crystal, symmetry, system, functional, remark, result
Sr2PbF6, Immm, -, r²SCAN shifted to the HSE06 gap, -, refractive index along the a axis at 589 nm 1.60; n_b(589 nm) 1.60; refractive index along the c axis at 589 nm 1.61
Ge–Ga0.125Al0.875As heterointerface on a (110) Ge substrate, -, -, HSE06 with spin–orbit coupling, this method failed a lab check: barrier for electrons, conduction-band offset (Ga0.125Al0.875As minus Ge) 0.075 eV
Zr2TiC3, Immm, spin-orbit: if heavy, r²SCAN with the coupling to phonons, -, "Sommerfeld coefficient γ (r2SCAN, SOC-corrected where applicable) 2.37 mJ/(mol K²)"
cubic yttrium oxide, Ia-3, Si-on-Y substitution, r²SCAN, -, trap level E_t − E_v (2+/1+) 0.03 eV; trap level E_t − E_v (1+/1−) 3.93 eV
ordered Mg0.5Zn1.5Cu, Cmcm, -, r²SCAN, -, color coordinate L* 91; CIE 1976 a* coordinate -1; CIELAB b* 3; C* (CIELAB color) 3
Y2O2Te, Fddd, at 300 K, r²SCAN, -, "κ_L,a 5.5 W/(m K); b-direction phonon thermal conductivity k_ph 4.0 W/(m K); lattice thermal conductivity along the c axis 5.2 W/(m K)"
"InGaSb2(001) [zincblende (100)]/AlSb(100), lattice match 2", -, -, r²SCAN+rVV10, -, shortest interatomic distance across the interface 2.66 Å
NaAs4O6At, P6/mmm, -, r²SCAN+rVV10, -, hull distance 0.0 meV/atom; crystal density 4.82 g/cm3; E_form (SOC) -1.277 eV/atom
HfFeB3, Cmcm, -, r²SCAN with spin–orbit coupling, -, m_orb(Fe) for M ∥ c 0.059 μB; orbital contribution to the Fe magnetic moment with spins oriented along [1 −0.08 0] 0.076 μB
Sr2PdGa3Ge4, P-4m2, -, r²SCAN, -, color coordinate L* 79; CIE 1976 a* coordinate 0.00; CIELAB b* 5; C* (CIELAB color) 5
K2AuBr3Cl, Amm2, -, MACE-MPA-0 (machine-learned potential), -, Hill shear modulus 5.31 GPa; VRH Young's modulus 13.74 GPa; Γ-point frequency of the computational cell's topmost phonon branch 210.1 cm^-1; ΔH_mix relative to K2AuBr4 (P4/mmm) and K2AuCl4 (P4/mmm) 1.119 meV/atom; ν_VRH 0.294; longitudinal wave velocity of the polycrystalline aggregate 2.221 km s⁻¹
GeSbS, Pnna, at T = 300 K, r²SCAN+rVV10, -, median heat-carrier speed in the least thermally conductive direction 1.0 km s⁻¹; median relaxation time of heat-carrying phonons along the lowest-κ direction 110 ps